DFT results

crystal & space group & functional & vibrationally corrected r²SCAN volume at 300 K [Å³/atom] \\
\hline
tetragonal Na1 Se5 Sn4 & I4/m & r²SCAN+rVV10, at 300 K with vibrations & 26.44 \\